- MoAl6Cd4O16 (I-43m), electron carriers: HSE06 + SOC peak thermoelectric power factor per relaxation time at 300 K 3.0 ×10¹⁰ W/(m K² s), peak thermoelectric power factor per relaxation time at 600 K 8.3 ×10¹⁰ W/(m K² s), peak thermoelectric power factor per relaxation time at 900 K 15 ×10¹⁰ W/(m K² s)